rhombohedral BiSb₂Te (R3̄m, #166) was studied in r²SCAN, for the best-conducting or the mean polarisation, where its lowest plasmon resonance energy (max-conductivity or avg. polarization) equals 5.34 eV.

tetragonal Li₉Pb₇ (P4/mmm, #123) (wavelength: 633, thickness: 10) was studied in r²SCAN, for the best-conducting or the mean polarisation, where its lowest plasmon resonance energy (max-conductivity or avg. polarization) equals 12.46 eV.

tetragonal BaSeTl₂ (P4/mmm, #123) was studied in r²SCAN+rVV10, for the best-conducting or the mean polarisation, where its lowest plasmon resonance energy (max-conductivity or avg. polarization) equals 10.88 eV.

Within r²SCAN, for the best-conducting or the mean polarisation, orthorhombic MgRu₂Y₂ (Immm, #71) (remark: above a zero of ε1 at 2.20 eV that is too damped to count) is found to have a lowest plasmon resonance energy (max-conductivity or avg. polarization) of 12.79 eV.

orthorhombic Sc₃CoC₄H (Immm, #71) (wavelength: 633, thickness: 10) was studied in r²SCAN, for the best-conducting or the mean polarisation, where its lowest plasmon resonance energy (max-conductivity or avg. polarization) equals 12.72 eV.

Within r²SCAN, for the best-conducting or the mean polarisation, tetragonal GaGeY (I4₁md, #109) is found to have a lowest plasmon resonance energy (max-conductivity or avg. polarization) of 15.10 eV.

Within PBEsol, for the best-conducting or the mean polarisation, TiMo2AlC2 (P63/mmc) (wavelength: 633, thickness: 10) (remark: above a zero of ε1 at 0.80 eV that is too damped to count) is found to have a lowest plasmon resonance energy (max-conductivity or avg. polarization) of 22.90 eV.

Within PBEsol, for the best-conducting or the mean polarisation, hexagonal Ga₃PdSr₂ (P6̄m2, #187) (wavelength: 633, thickness: 10) is found to have a lowest plasmon resonance energy (max-conductivity or avg. polarization) of 11.32 eV.

Within r²SCAN, for the best-conducting or the mean polarisation, Ta2AlC MAX phase (P63/mmc) is found to have a lowest plasmon resonance energy (max-conductivity or avg. polarization) of 21.37 eV.

Within PBEsol, for the best-conducting or the mean polarisation, Lu2YS4 (C2/m) (wavelength: 633, thickness: 10) is found to have a lowest plasmon resonance energy (max-conductivity or avg. polarization) of 1.56 eV.

Within r²SCAN, for the best-conducting or the mean polarisation, hexagonal Ag₆MgSn (P6̄m2, #187) is found to have a lowest plasmon resonance energy (max-conductivity or avg. polarization) of 7.84 eV.

orthorhombic BeIrZr (Pnma, #62) (wavelength: 450, thickness: 10) was studied in PBEsol, for the best-conducting or the mean polarisation, where its lowest plasmon resonance energy (max-conductivity or avg. polarization) equals 20.87 eV.

Within r²SCAN, for the best-conducting or the mean polarisation, orthorhombic AuNiSr₄ (Pmc2₁, #26) (remark: above a zero of ε1 at 0.73 eV that is too damped to count) is found to have a lowest plasmon resonance energy (max-conductivity or avg. polarization) of 8.03 eV.

orthorhombic AlB₄Cr₄ (Immm, #71) was studied in r²SCAN, for the best-conducting or the mean polarisation (remark: above a zero of ε1 at 0.51 eV that is too damped to count), where its lowest plasmon resonance energy (max-conductivity or avg. polarization) equals 12.91 eV.

Cs4MgC16 (P-3m1) was studied in r²SCAN, for the best-conducting or the mean polarisation, where its lowest plasmon resonance energy (max-conductivity or avg. polarization) equals 2.60 eV.

Within r²SCAN, for the best-conducting or the mean polarisation, hexagonal AlCa₂Mg₃ (P6₃/mmc, #194) is found to have a lowest plasmon resonance energy (max-conductivity or avg. polarization) of 10.79 eV.